We ran PBEsol on NiVSi3 [No. 10] and found that its net spin moment is 0.21 μ_B/atom.
When Zn at the Si position in a-Hf2Si2N2O5 is calculated with HSE06 (remark: this method missed its lab check in oxides; a learned potential made the glass; only 3 of 6 sites gave a value), the SD of vertical charge transition level from E_VBM across defect sites (q: -2 → -1) is 0.08 eV.
When CoZn [Pmmn] (on the lattice of PdZn) is calculated with HSE06, the calculated bandgap is 0.00 eV.
We ran HSE06 on the (101) surface of calcium ferrite-type CaAl2O4 [Pnma] (ending in O (out of AlO) over half a plane of O, Al (out of AlO) and Ca, from the bulk band edges) and found that its surface electron affinity is 1.77 eV.